{"compound": "monoclinic CdIn4Sb4S", "space_group": "Cm, No. 8", "method": "r2SCAN+rVV10", "conventional cell volume (20 atoms) [Å³]": 653.8}